Simulation summary

Sr2Au3Ga4Sb [P-4m2, no. 115] by r²SCAN → field gradient Vzz (Sr) 2.61 ×10²¹ V/m², field gradient's asymmetry (Sr) 0.80, quadrupole coupling size (Sr) 19.3 MHz, highest NQR line (Sr) 3.04 MHz, field gradient Vzz (Sb) -23.5 ×10²¹ V/m², field gradient's asymmetry (Sb) 0.00